1. Mn$_2$Zn$_4$K$_2$Si$_4$O$_{15}$ in Imm2: hybrid DFT (HSE06) unit-cell volume (Z = 2) 746.3 Å³, volume per atom 13.82 Å³